| Crystal | Space group | Functional | Remark | Bulk/shear modulus ratio | Speed of sound (longitudinal) [km s⁻¹] | Transverse acoustic velocity [km s⁻¹] | Average sound velocity [km s⁻¹] | Debye temperature T<sub>D</sub> [K] | Minimum phonon thermal conductivity [W/(m K)] |
|---|---|---|---|---|---|---|---|---|---|
| La<sub>2</sub>NiPtSi<sub>4</sub> | Amm2, no. 38 | r²SCAN | metallic, and in good metals electrons carry most of the heat | 1.87 | 5.24 | 2.93 | 3.26 | 364 | 0.87 |
| Ba<sub>2</sub>BiAlSe<sub>5</sub> | Cmc2<sub>1</sub>, no. 36 | r2SCAN+rVV10 | - | 2.01 | 3.49 | 1.91 | 2.13 | 205 | 0.42 |
| C<sub>10</sub>H<sub>10</sub>Br<sub>8</sub>N<sub>2</sub>Sn | P-1, no. 2 | r2SCAN+rVV10 | - | 2.17 | 2.67 | 1.43 | 1.60 | 189 | 0.49 |
| Sc<sub>3</sub>Pd<sub>2</sub>Ag | P4/mmm, no. 123 | r²SCAN | metallic, and in good metals electrons carry most of the heat | 2.94 | 4.81 | 2.33 | 2.62 | 295 | 0.75 |
| YRuIr<sub>2</sub>B | P4/mmm, no. 123 | r²SCAN | metallic, and in good metals electrons carry most of the heat | 1.70 | 5.56 | 3.19 | 3.54 | 431 | 1.1 |
| Dy3NiSi2 | Pnma | r²SCAN | metallic, and in good metals electrons carry most of the heat | 1.67 | 4.45 | 2.56 | 2.85 | 304 | 0.69 |
| CaAg4Al8Si | P4mm | r²SCAN | metallic, and in good metals electrons carry most of the heat | 2.42 | 5.46 | 2.82 | 3.16 | 353 | 0.87 |
| YbZn<sub>2</sub> | Imma, no. 74 | r²SCAN | metallic, and in good metals electrons carry most of the heat | 2.03 | 3.40 | 1.86 | 2.07 | 228 | 0.54 |
| Ba<sub>2</sub>N<sub>2</sub>S | C2/c, no. 15 | r2SCAN+rVV10 | - | 1.79 | 4.27 | 2.41 | 2.68 | 276 | 0.60 |
| thortveitite-type Mn<sub>2</sub>P<sub>2</sub>O<sub>7</sub> | - | r2SCAN+U | - | 2.38 | 7.26 | 3.77 | 4.22 | 556 | 1.6 |
| ordered Ba<sub>0.5</sub>Sr<sub>0.5</sub>S | P4/mmm, no. 123 | r2SCAN+rVV10 | - | 1.65 | 4.76 | 2.76 | 3.06 | 293 | 0.59 |
| SrScTiPt<sub>2</sub> | I-4m2, no. 119 | r²SCAN | metallic, and in good metals electrons carry most of the heat | 3.04 | 4.00 | 1.91 | 2.15 | 228 | 0.55 |
| LaHfIr | P4/nmm, no. 129 | r²SCAN | metallic, and in good metals electrons carry most of the heat | 5.48 | 3.32 | 1.27 | 1.44 | 148 | 0.39 |
| BaNiZrS₃ | Cmcm, #63 | r²SCAN | - | 1.79 | 5.14 | 2.91 | 3.24 | 351 | 0.81 |
| Pd<sub>5</sub>S<sub>2</sub> | C2/c, no. 15 | r²SCAN | metallic, and in good metals electrons carry most of the heat | 5.15 | 4.24 | 1.67 | 1.89 | 227 | 0.69 |
| ZrTiMn | Imma, no. 74 | r²SCAN | metallic, and in good metals electrons carry most of the heat | 1.84 | 5.02 | 2.82 | 3.13 | 354 | 0.86 |